Calculated properties

With r2SCAN, we obtain for Hf₂BiP in #160 a mean Bader charge (Hf) of 1.57 e, a mean Bader charge (Bi) of -1.14 e and a mean Bader charge (P) of -2.01 e.
With r²SCAN+U+rVV10, we obtain for Tl₃Mn₂Br₂Cl₅ in #139 a hole mass (in the ab plane) of 9.5 m_e and a hole mass (along c) of 5.2 m_e.
Calculations on K₂CeReO₆ in #99 with r²SCAN+U yield an electron mass (in the ab plane) of 1.4 m_e.
Calculations on a (013)-oriented NdGeSi surface in #74 with r2SCAN yield a surface energy of 0.70 J/m2.
With HSE06, we obtain for O vacancy in LiAlSi2O6 in C2/c (site 8f at 0.13 0.27 0.7) (remark: further charges may be stable) a transition level above valence band (+2/0) of 3.86 eV and a transition level below conduction band (+2/0) of 3.68 eV.
With r2SCAN, we obtain for CsUO2(NO3)3 in R-3c an elastic constant (C11) of 13.6 GPa, an elastic constant (C12) of 11.1 GPa, an elastic constant (C13) of 6.0 GPa, an elastic constant (C33) of 28.4 GPa, an elastic constant (C44) of 3.9 GPa and an elastic constant (C14) of 0.2 GPa.
Calculations on a (0001)-oriented CaZn₂As₂ surface in #164 (top layer Zn, then As, from the bulk band edges) with r2SCAN yield a surface ionization energy of 4.49 eV.
Calculations on MnTi2GeO6 in R3 with r²SCAN+U and HSE06 yield a largest shear thickness coupling k2 of 12.4 %, a largest clamped film e31f of 2.34 C/m² and a largest harvesting figure of 15.0 GPa.
With r²SCAN+rVV10, we obtain for K₂ThI₆ in #162 a field gradient Vzz (K) of 0.41 ×10²¹ V/m², a field gradient's asymmetry (K) of 0.00, a quadrupole coupling size (K) of 0.605 MHz, a highest NQR line (K) of 0.302 MHz, a field gradient Vzz (Th) of -0.90 ×10²¹ V/m² and a field gradient's asymmetry (Th) of 0.00.
Calculations on Ti₃ZnC in #221 with PBEsol yield a phonon-limited resistivity at 300 K of 32.2 μΩ cm.
With r²SCAN+U, we obtain for SrAmHfTiO₆ in #216 a magnetisation of 0.63 T and a spin polarisation at Fermi level of 100 %.
With r2SCAN, we obtain for hexagonal perovskite Ba₃YbRu₂O₉ a states at the Fermi level of 0.11 per eV per atom.
With HISS+SOC, we obtain for a (010)-oriented Cd₃S₂Te surface in #43 (6.4 Å thick film) a calculated band gap of 2.89 eV.
Calculations on Ca₅MgZn₆ in #71 with r2SCAN yield a colour CIELAB (L*) of 80, a colour CIELAB (a*) of 0.00, a colour CIELAB (b*) of -1 and a colour CIELAB (C*) of 1.
Calculations on Sr₂SeTe in #123 with r2SCAN yield a volume of 34.5 Å³/atom.
Calculations on the tetragonal TiH₂(101)/tetragonal TmOI(001) interface with r²SCAN+rVV10 with HSE06 band edges (remark: this method failed a lab check: a barrier's change between two metals on one substrate; 4f levels left out) yield an electron barrier of 0.88 eV and a hole barrier of 3.14 eV.